DFT results

Formula & Symmetry & Theory & Result \\
\hline
K$_3$LuB$_{24}$ (potassium lutetium boride) & Amm2 & r2SCAN & interband ε2 (0.5 eV) 27; interband ε2 (0.75 eV) 17; interband ε2 (1 eV) 6.5; interband ε2 (1.25 eV) 2.8; interband ε2 (1.5 eV) 1.4; interband ε2 (2 eV) 1.4 \\
SrCeZn4 & Imm2 & r2SCAN & states at the Fermi level 0.79 per eV per atom \\